Calculated properties

With r2SCAN+rVV10, we obtain for TbInSb₂ [P4/mmm, No. 123] a density of 7.31 g/cm³, an energy above competing phases of 181 meV/atom and a states at Fermi level of 0.48 per eV per atom.
Calculations on AgBi₈Cu₇O₈Se₂S₆ [Pm, No. 6] with r2SCAN+rVV10 yield a density of 8.49 g/cm³, an energy above competing phases of 12 meV/atom and a cohesive energy of 3.88 eV/atom.
With r2SCAN+U, we obtain for MoO(OH) [Pmn2₁, No. 31] a density of 5.66 g/cm³ and an energy above competing phases of -48 meV/atom.
Calculations on amorphous Mg-Si-Al-Ti-O (cation ratio Mg:Si:Al:Ti = 36:32:22:10) with a learned potential yield a density of 2.789 g/cm³, a number density of 80.284 atoms/nm³ and a mean coordination of the cations of 4.507.
Calculations on Ca2ThMoO4(AsO4)(PO4) [I41md] with r2SCAN yield a density of 4.73 g/cm³, an energy above competing phases of 20 meV/atom and a cohesive energy of 5.91 eV/atom.
With r2SCAN, we obtain for amorphous cobalt-iron-boron (50 at.% Co, 26 at.% Fe and 24 at.% B) (remark: a learned potential made the glass) a density of 7.893 g/cm³, a mean coordination of 12.08, a mean bond length of 2.405 Å and a formation energy of -0.001 eV/atom.
With r2SCAN+rVV10, we obtain for Y2TiO5(O2) [P-1] a density of 4.08 g/cm³, an energy above competing phases of 27 meV/atom and a cohesive energy of 6.38 eV/atom.
Calculations on BaSbAs [P2₁/m, No. 11] with r2SCAN yield a density of 5.60 g/cm³, an energy above competing phases of -4 meV/atom, a cohesive energy of 3.42 eV/atom and a states at Fermi level of 0.32 per eV per atom.
With r2SCAN, we obtain for CoPt [Cm, No. 8] a density of 15.8 g/cm³. When CoPt (P4/mmm) is measured, the density is 15.5 g/cm³ (permanent magnet grade).
Calculations on UHf₄C₅ [R3̄m, No. 166] with r2SCAN yield a density of 12.88 g/cm³, an energy above competing phases of 10 meV/atom, a cohesive energy of 7.81 eV/atom and a states at Fermi level of 0.24 per eV per atom.
With r2SCAN, we obtain for CeBe₁₃ [Fm3̄c, No. 226] a density of 3.12 g/cm³. Experimentally, it has a density of 3.041 g/cm³ (X-ray density).
Calculations on MgPb₂SnSeS₃ [Pm, No. 6] with r2SCAN yield a density of 6.148 g/cm³, a mean distance to the nearest neighbour of 2.787 Å, a lattice constant a of 7.121 Å, a lattice constant b of 4.080 Å, a lattice constant c of 7.215 Å and a β of the conventional cell of 109.3 °.
Calculations on amorphous Al₂₀.₆Si₁₆.₈O₅₈.₉N₃.₈ with r2SCAN+rVV10 (remark: a learned potential made the glass) yield a density of 2.696 g/cm³, a Young's modulus of 103.689 GPa, a mean coordination of the cations of 4.185, a mean bond length of 1.730 Å and a formation energy of -2.927 eV/atom.
With r2SCAN, we obtain for Ba₃RuO₅ [Pnnm, No. 58] a density of 6.57 g/cm³, an energy above competing phases of -10 meV/atom, a cohesive energy of 5.37 eV/atom and a states at Fermi level of 0.12 per eV per atom.
With r2SCAN, we obtain for CuAlSeS [I2₁2₁2₁, No. 24] a density of 4.20 g/cm³, an energy above competing phases of 9 meV/atom and a cohesive energy of 4.10 eV/atom.
Calculations on amorphous Ta-La-Ti-O (cation ratio Ta:La:Ti = 57:35:8) with r2SCAN+rVV10 (remark: a learned potential made the glass) yield a density of 7.171 g/cm³, a Young's modulus of 88.313 GPa, a mean coordination of the cations of 6.418, a mean bond length of 2.206 Å and a formation energy of -3.346 eV/atom.
With r2SCAN, we obtain for BaSrCa₄Ru₈Si₈ [Amm2, No. 38] a density of 5.36 g/cm³, an energy above competing phases of 17 meV/atom, a cohesive energy of 5.25 eV/atom and a states at Fermi level of 0.30 per eV per atom.
Calculations on Ca₂(CN₂)F₂ [P3̄m1, No. 164] with rev-vdW-DF2 yield a density of 2.66 g/cm³ and an energy above competing phases of 12 meV/atom.
With r2SCAN, we obtain for LaBO3 [Pnma] a density of 5.30 g/cm³, an energy above competing phases of -69 meV/atom and a cohesive energy of 7.07 eV/atom. In experiments on LaBO3 (high-temperature monoclinic, P21/m), the density is 5.06 g/cm³ (directly measured density).
Calculations on amorphous Zr-Hf-Al-O (cation ratio Zr:Hf:Al = 54:27:19) with r2SCAN+rVV10 (remark: a learned potential made the glass) yield a density of 6.27 g/cm³.
Calculations on Nb₅WGa₂ [P4̄m2, No. 115] with r2SCAN yield a density of 9.719 g/cm³, a mean distance to the nearest neighbour of 2.600 Å, a lattice constant a of 5.092 Å, a lattice constant c of 5.192 Å, a mean distance from W to its 14 nearest neighbours of 2.960 Å and a mean distance from Nb to its 14 nearest neighbours of 2.982 Å.
With r2SCAN, we obtain for alpha-Al2O3 [R-3c] a density of 3.99 g/cm³ and a cohesive energy of 6.45 eV/atom. As measured, it has a density of 3970 kg/m³, or 3.97 g/cm³ (hexagonal) and a cohesive energy of 6.342 eV per atom (hexagonal, 0 K).
With r2SCAN+rVV10, we obtain for amorphous Si-B-Ti-O (cation ratio Si:B:Ti = 59:31:10) (remark: a learned potential made the glass) a density of 2.117 g/cm³, a Young's modulus of 43.963 GPa, a mean coordination of the cations of 3.722, a mean bond length of 1.580 Å and a formation energy of -2.862 eV/atom.
With r2SCAN+rVV10, we obtain for La₄Se₄I [I4/m, No. 87] a density of 5.76 g/cm³, an energy above competing phases of 84 meV/atom, a cohesive energy of 5.37 eV/atom and a states at Fermi level of 0.42 per eV per atom.